intermetallic Li5Ag (P-62m) / MACE-MPA-0 (machine-learned potential) / bulk modulus B 20 GPa
Sc2Si4O11 (C2/c) / r²SCAN / bulk modulus B 104 GPa
zirconium titanium silicide Zr5TiSi4 (P4/m) / PBEsol / bulk modulus B 144 GPa
Pb7PdCr8O32 (P1) / r²SCAN / bulk modulus B 40 GPa